Calculated properties

We ran WC on Nb2BSb (P63/mmc) and found that its mean density of states in a window of roughly ±0.2 eV centred on E_F is 0.358 states/eV per atom. We ran rVV10 on rhombohedral Au1 Ga1 Mg1 Sr1 (R3m, No. 160) and found that its mean density of states in a window of roughly ±0.2 eV centred on E_F is 0.689 states/eV per atom.